DFT results

FeGe3V4 (I4/mcm)
functional: DFT-r2SCAN
V_zz(V): 2.09 ×10²¹ V/m²
asymmetry parameter η of the V EFG tensor: 0.85
unsigned quadrupole coupling constant (QCC) of V: 2.63 MHz
position of the highest-frequency peak in the vanadium NQR spectrum: 0.520 MHz
V_zz(Fe): -7.17 ×10²¹ V/m²
asymmetry parameter η of the Fe EFG tensor: 0.00

B4F2O6Sr (P-1)
functional: DFT-r2SCAN
V_zz(Sr): 3.95 ×10²¹ V/m²
asymmetry parameter η of the Sr EFG tensor: 0.84
unsigned quadrupole coupling constant (QCC) of Sr: 29.1 MHz
position of the highest-frequency peak in the strontium NQR spectrum: 4.57 MHz

B4MoU (Pbam)
functional: DFT-r2SCAN
V_zz(Mo): 2.43 ×10²¹ V/m²
asymmetry parameter η of the Mo EFG tensor: 0.88
unsigned quadrupole coupling constant (QCC) of Mo: 1.30 MHz
position of the highest-frequency peak in the molybdenum NQR spectrum: 0.349 MHz

Ag2CdSSe3Si (Cm)
functional: r²SCAN+rVV10
V_zz(Ag): -5.36 ×10²¹ V/m²
asymmetry parameter η of the Ag EFG tensor: 0.28
V_zz(Cd): 8.42 ×10²¹ V/m²
asymmetry parameter η of the Cd EFG tensor: 0.04
V_zz(Si): -0.55 ×10²¹ V/m²
asymmetry parameter η of the Si EFG tensor: 0.13

CeLaSi (I4/mmm)
functional: DFT-r2SCAN
V_zz(La): 5.64 ×10²¹ V/m²
asymmetry parameter η of the La EFG tensor: 0.00
unsigned quadrupole coupling constant (QCC) of La: 28.1 MHz
position of the highest-frequency peak in the lanthanum NQR spectrum: 6.02 MHz
V_zz(Si): -0.18 ×10²¹ V/m²
asymmetry parameter η of the Si EFG tensor: 0.00

YHf2B6 (P6/mmm)
functional: DFT-r2SCAN
V_zz(Y): 2.07 ×10²¹ V/m²
asymmetry parameter η of the Y EFG tensor: 0.00
V_zz(Hf): 10.1 ×10²¹ V/m²
asymmetry parameter η of the Hf EFG tensor: 0.00
unsigned quadrupole coupling constant (QCC) of Hf: 820 MHz
position of the highest-frequency peak in the hafnium NQR spectrum: 176 MHz

Ga3La3Ni2 (C2/m)
functional: DFT-r2SCAN
V_zz(Ni): 9.01 ×10²¹ V/m²
asymmetry parameter η of the Ni EFG tensor: 0.35
unsigned quadrupole coupling constant (QCC) of Ni: 35.3 MHz
position of the highest-frequency peak in the nickel NQR spectrum: 18.0 MHz

Ba2GaPd6Si (C2/m)
functional: DFT-r2SCAN
V_zz(Ba): -3.11 ×10²¹ V/m²
asymmetry parameter η of the Ba EFG tensor: 0.72
unsigned quadrupole coupling constant (QCC) of Ba: 17.7 MHz
position of the highest-frequency peak in the barium NQR spectrum: 9.60 MHz
V_zz(Ga): -13.8 ×10²¹ V/m²
asymmetry parameter η of the Ga EFG tensor: 0.27

TaNbFe (Ima2)
functional: DFT-r2SCAN
V_zz(Ta): 13.7 ×10²¹ V/m²
asymmetry parameter η of the Ta EFG tensor: 0.63
unsigned quadrupole coupling constant (QCC) of Ta: 1052 MHz
position of the highest-frequency peak in the tantalum NQR spectrum: 216 MHz
V_zz(Nb): 4.35 ×10²¹ V/m²
asymmetry parameter η of the Nb EFG tensor: 0.48

CSe2Y6 (P21/c)
functional: r²SCAN+rVV10
V_zz(C): 0.83 ×10²¹ V/m²
asymmetry parameter η of the C EFG tensor: 0.60
V_zz(Se): 3.69 ×10²¹ V/m²
asymmetry parameter η of the Se EFG tensor: 0.39

Ag3CuSr3 (C2/m)
functional: DFT-r2SCAN
V_zz(Cu): 3.83 ×10²¹ V/m²
asymmetry parameter η of the Cu EFG tensor: 0.07
unsigned quadrupole coupling constant (QCC) of Cu: 20.4 MHz
position of the highest-frequency peak in the copper NQR spectrum: 10.2 MHz

(AsCl4)(AsF6) (P4/n)
functional: r²SCAN+rVV10
V_zz(Cl): 37.1 ×10²¹ V/m²
asymmetry parameter η of the Cl EFG tensor: 0.03
unsigned quadrupole coupling constant (QCC) of Cl: 73.3 MHz
position of the highest-frequency peak in the chlorine NQR spectrum: 36.7 MHz

Cs2La2PaSe6 (C2/m)
functional: r²SCAN+rVV10
V_zz(Cs): -9.42 ×10²¹ V/m²
asymmetry parameter η of the Cs EFG tensor: 0.14
unsigned quadrupole coupling constant (QCC) of Cs: 0.781 MHz
position of the highest-frequency peak in the cesium NQR spectrum: 0.167 MHz
V_zz(La): 5.65 ×10²¹ V/m²
asymmetry parameter η of the La EFG tensor: 0.05

C17H11NO (Pc)
functional: r²SCAN+rVV10
V_zz(O): 14.6 ×10²¹ V/m²
asymmetry parameter η of the O EFG tensor: 0.35
unsigned quadrupole coupling constant (QCC) of O: 9.03 MHz
position of the highest-frequency peak in the oxygen NQR spectrum: 2.65 MHz
V_zz(N): -7.74 ×10²¹ V/m²
asymmetry parameter η of the N EFG tensor: 0.09

FeNa3O4 (P2/c)
functional: r²SCAN+U
V_zz(Fe): 0.50 ×10²¹ V/m²
asymmetry parameter η of the Fe EFG tensor: 0.85

Cs3Ca2NpSe6 (C2/m)
functional: r²SCAN+rVV10
V_zz(Ca): 0.73 ×10²¹ V/m²
asymmetry parameter η of the Ca EFG tensor: 0.27
unsigned quadrupole coupling constant (QCC) of Ca: 0.721 MHz
position of the highest-frequency peak in the calcium NQR spectrum: 0.153 MHz